Calculated properties

Mn3S4 (space group P-1, No. 2) was studied in r²SCAN, where its K0 equals 57 GPa.